Ba<sub>2</sub>BiKO<sub>5</sub> in Immm, orthorhombic, (010)-plane biaxial strain: -2% / MACE-MPA-0 (machine-learned potential) / strain energy per atom 7.450 meV/atom / mean biaxial stress (tension positive) -3.070 GPa
C<sub>4</sub>F<sub>6</sub>O<sub>4</sub>Ru in P-1, triclinic / r²SCAN+rVV10 shifted to the HSE06 gap / zero-frequency electronic refractive index 1.71 / ε<sub>∞</sub> 2.94 / index of refraction at 589 nm 1.81 / long-wavelength Δn 0.345 / refractive-index anisotropy at 589 nm 0.520 / direct absorption onset at α = 1 μm⁻¹ 2.21 eV
ordered W<sub>0.5</sub>Mo<sub>0.5</sub>Se<sub>2</sub> in P-6m2, hexagonal, neutral Mo-site vacancy (V<sub>Mo</sub>), Mo-rich chemical potentials / r²SCAN+rVV10 / formation energy without structural relaxation 6.28 eV / change in total magnetic moment 4 Bohr magnetons
ordered Mg<sub>0.8</sub>Zn<sub>0.2</sub>S<sub>0.2</sub>Se<sub>0.8</sub> in P1, triclinic / GGA-PBEsol / median of the optical transition energies 5.844 eV
AuGaTi<sub>6</sub> in Pm-3, cubic / r²SCAN / n(Ti 3d) per atom summed over filled states 3.0 / DOS-weighted average of E − E<sub>F</sub> over occupied Ti 3d states -1.13 eV / n(Au 5d) per atom summed over filled states 9.4 / DOS-weighted average of E − E<sub>F</sub> over occupied Au 5d states -5.57 eV / n(Ga 4s) per atom summed over filled states 1.2 / DOS-weighted average of E − E<sub>F</sub> over occupied Ga 4s states -6.92 eV
SrSn2Se3 in P-3m1 / r²SCAN+rVV10 / hole effective mass m<sub>h</sub>* in the (001) plane 0.22 m_e / hole effective mass along the c axis 0.31 m_e
Hf6NiRu5 in Immm / r²SCAN / n(Hf 5d) per atom summed over filled states 2.9 / DOS-weighted average of E − E<sub>F</sub> over occupied Hf 5d states -3.07 eV / n(Ni 3d) per atom summed over filled states 8.7 / DOS-weighted average of E − E<sub>F</sub> over occupied Ni 3d states -2.74 eV / n(Ru 4d) per atom summed over filled states 7.4 / DOS-weighted average of E − E<sub>F</sub> over occupied Ru 4d states -2.95 eV
tantalum-oxygen glass (28.6 at.% Ta and 71.4 at.% O), Sn on the Ta site (Sn<sub>Ta</sub>), site-averaged / HSE (remark: this method missed its lab check; a learned potential made the glass) / vertical level position in the gap measured from E<sub>V</sub>, charge change 0 to -1 2.76 eV / 0 → -1 charge transition level below the conduction band bottom, atoms fixed in the relaxed structure of charge state 0 2.09 eV / vertical level position in the gap measured from E<sub>V</sub>, charge change -2 to -1 2.89 eV / -2 → -1 charge transition level below the conduction band bottom, atoms fixed in the relaxed structure of charge state -2 2.02 eV / vertical level position in the gap measured from E<sub>V</sub>, charge change -3 to -2 1.70 eV / -3 → -2 charge transition level below the conduction band bottom, atoms fixed in the relaxed structure of charge state -3 3.18 eV
Ba6Ca in R-3m / r²SCAN / cohesive energy (E<sub>coh</sub>) 2.04 eV/atom / crystallographic density D<sub>x</sub> 3.31 g cm⁻³
MnRh<sub>3</sub>Zr<sub>4</sub> in Im-3m, cubic / r²SCAN / crystallographic density D<sub>x</sub> 8.76 g cm⁻³ / E<sub>hull</sub> (compound itself excluded from the hull) 94 meV/atom / cohesive energy (E<sub>coh</sub>) 5.88 eV/atom / DOS at the Fermi level 0.60 per eV per atom
cerium tetraboride in P4/mbm, tetragonal / HSE06+D3 / formation enthalpy -0.69 eV/atom
CuPt-ordered Ga<sub>0.5</sub>Al<sub>0.5</sub>As in R3m, rhombohedral, Eu on the Ga site (Eu<sub>Ga</sub>) / HSE / charge-state transition level (0/1-) referenced to the VBM 0.82 eV / charge-state transition level (0/1-) under the CBM 0.90 eV